Calculations on monoclinic Cr<sub>2</sub>GaC (chromium gallium carbide) (C2/m) with PET-OMat-S (machine-learned potential) yield a cell volume (Z = 2) of 90.66 Å³. Calculations on tetragonal CsBe<sub>4</sub>SbAs<sub>2</sub> (P4/mmm) with r²SCAN+rVV10 yield a cell volume of 159.6 Å³, a number of atoms in the cell of 8 and a volume per atom of 19.95 Å³. Calculations on rhombohedral ordered In<sub>0.4</sub>Ga<sub>0.6</sub>N (R3m) with GGA-PBEsol yield a cell volume (hexagonal axes, 30 atoms) of 389.5 Å³. Calculations on Hg2SSe (P-4m2) with PET-MAD-S 1.6+D3(BJ) (machine-learned potential) yield a cell volume of 109.8 Å³ and a number of formula units Z of 1. With DFT-LDA, we obtain for rock-salt AgCl (Fm-3m) a cell volume (Z = 4) of 153.9 Å³ and a volume per atom of 19.23 Å³. Calculations on Ir2CuGa (Fm-3m) with r²SCAN+D3(BJ) yield a cell volume of 210.2 Å³ and a number of formula units Z of 4. Calculations on tetragonal Ti<sub>2</sub>Co<sub>3</sub>Al intermetallic (P4/mmm) with PET-OMat-S (machine-learned potential) yield a cell volume of 76.53 Å³ and a number of atoms in the cell of 6. Calculations on GePtO4 (I41md) with SevenNet-l3i5+D3(BJ) (machine-learned potential) yield a cell volume (24 atoms) of 251.5 Å³. With GGA-PBEsol, we obtain for ZrAuAg4 (P6/mmm) a cell volume of 105.6 Å³ and a number of formula units Z of 1. Calculations on ZrTiN2 (C2/m) with r²SCAN-L yield a cell volume of 87.74 Å³, a number of atoms in the cell of 8 and a volume per atom of 10.97 Å³. With GGA-PBEsol, we obtain for tetragonal TaMnPd<sub>6</sub> intermetallic (P4/mmm) a cell volume of 117.4 Å³, a number of atoms in the cell of 8 and a volume per atom of 14.67 Å³. Calculations on monoclinic Na<sub>3</sub>TiCl<sub>6</sub> (sodium hexachlorotitanate(III)) (P2<sub>1</sub>/c) with GGA-PBE yield a cell volume (20 atoms) of 479.2 Å³.